Simulation summary

Ti2NiPdAu2Al2 (space group P-4m2)
functional: r2SCAN
computed E<sub>gap</sub> with SO coupling: 0.00 eV

Cd0.636Mg0.364Se (space group P63mc), random alloy
functional: HSE06
computed E<sub>gap</sub> with SO coupling: 2.14 eV
computed bandgap bowing coefficient b: 0.41 eV

AgAl0.625Ga0.375Se2 (space group I-42d), random alloy
functional: HSE06
computed E<sub>gap</sub> with SO coupling: 1.89 eV
computed bandgap bowing coefficient b: 0.20 eV

hexagonal MnHfP (space group P-62m)
functional: r2SCAN
computed E<sub>gap</sub> with SO coupling: 0.00 eV

ReTcO6 (space group Fm-3m)
functional: HSE06
computed E<sub>gap</sub> with SO coupling: 0.00 eV

Ba6Ir2Ag (space group P-31m)
functional: r2SCAN
computed E<sub>gap</sub> with SO coupling: 0.00 eV

monoclinic Sn<sub>2</sub>AgSb<sub>3</sub> (space group Cc)
functional: HSE06
computed E<sub>gap</sub> with SO coupling: 0.00 eV

rhombohedral SnAu<sub>4</sub>MgSc<sub>2</sub> (space group R-3m)
functional: r2SCAN
computed E<sub>gap</sub> with SO coupling: 0.00 eV